Calculations on USb in Fm-3m with optB86b-vdW yield a unit-cell volume (Z = 4) of 231.4 Å³ and a volume per atom of 28.93 Å³.
With r2SCAN+rVV10, we obtain for SrSi7N10 in Pc a unit-cell volume of 422.3 Å³ and a number of formula units Z of 2.
With DFT (r2SCAN), we obtain for Nb₄MgN₃ in R3̄m a unit-cell volume (hexagonal axes, 24 atoms) of 306.5 Å³.
With GFN1-xTB (tight binding), we obtain for CoSi in Pnma (remark: doubtful: it relaxed to a cell whose proportions differ from the given one's by over 8%) a unit-cell volume of 100.5 Å³ and a number of atoms in the cell of 8.